When KYCdAs2 [Cmc2_1] is calculated with DFT-PBEsol, the unit cell volume (Z = 4) is 521.5 Å³.

When Al2TaNbS8 [C2] is calculated with MACE-MPA-0 (machine-learned potential), the unit cell volume (24 atoms) is 670.1 Å³ and the volume per atom is 27.92 Å³.